Q: What does SevenNet-0+D3(BJ) (machine-learned potential) give for orthorhombic BaSrZr2O6 (Amm2, No. 38)?
A: The volume of the conventional unit cell is 297.4 Å³ and the number of formula units Z is 2.